Calculated properties

crystal  space group  functional  result
Mn3SiC  Cmcm  r²SCAN  volume of the unit cell 218.2 Å³; number of atoms in the cell 20; volume per atom 10.91 Å³
hexagonal diamond (carbon)  -  GGA-PBEsol  volume of the unit cell (4 atoms) 22.45 Å³
LaTiGe3  P63/mmc  r²SCAN  volume of the unit cell (10 atoms) 204.3 Å³
Au7Pb  Fm-3m  LDA  volume of the unit cell 564.8 Å³; number of formula units Z 4
MgHgTe2  P3m1  HSE06  volume of the unit cell 138.3 Å³; number of atoms in the cell 4
CaAuAl  P-62m  r²SCAN  volume of the unit cell (Z = 3) 191.8 Å³
TiNbCN  I-4m2  SCAN  volume of the unit cell 167.9 Å³; number of atoms in the cell 16; volume per atom 10.50 Å³
CsCl-type ThBi  -  HSE06  volume of the unit cell 60.33 Å³; number of atoms in the cell 2
titanium trichloride (TiCl3)  C2/m  GGA-PBE  volume of the unit cell (16 atoms) 442.4 Å³; volume per atom 27.65 Å³
Cs4RbKP2  P-6m2  PET-MAD-S 1.6 (machine-learned potential)  volume of the unit cell (8 atoms) 344.6 Å³
Cs2Ba3(P2O7)2  P212121  HSE06  volume of the unit cell (92 atoms) 1657 Å³
Al3PAs2  P3m1  PET-OMAD-S (machine-learned potential)  volume of the unit cell (Z = 2) 264.5 Å³
EuIr3P  I4/mmm  r²SCAN  volume of the unit cell (Z = 4) 339.8 Å³
NaScTi2O6  R3  r²SCAN  volume of the unit cell (hexagonal axes) 327.6 Å³; number of atoms in the cell 30; volume per atom 10.92 Å³
In5SnSb3Te  P1  MACE-MPA-0+D3(BJ) (machine-learned potential)  volume of the unit cell (10 atoms) 351.0 Å³
Al4As3N  P-43m  GFN1-xTB (tight binding)  volume of the unit cell (8 atoms) 151.1 Å³; volume per atom 18.88 Å³
Pt2Te  P63/mmc  HISS  volume of the unit cell (Z = 2) 114.5 Å³
Ta2W6NbMo  Amm2  r2SCAN+SOC  volume of the unit cell (Z = 2) 328.0 Å³; volume per atom 16.40 Å³
Cd2BeSSe2  P3m1  r²SCAN  volume of the unit cell (6 atoms) 141.9 Å³; volume per atom 23.65 Å³
BaHfAsBi  R3m  GGA-PBE  volume of the unit cell (hexagonal axes, Z = 3) 365.4 Å³
MgGa2GeO6  P21/c  r²SCAN  volume of the unit cell 885.6 Å³; number of atoms in the cell 80
AgIn2NiBiSb  C2  r²SCAN  volume of the unit cell (12 atoms) 263.7 Å³; volume per atom 21.97 Å³
CaIn2P2  P63/mmc  r²SCAN  volume of the unit cell 248.1 Å³; number of atoms in the cell 10
nickel phosphorus trisulfide (NiPS3)  C2/m  rev-vdW-DF2  volume of the unit cell (20 atoms) 362.0 Å³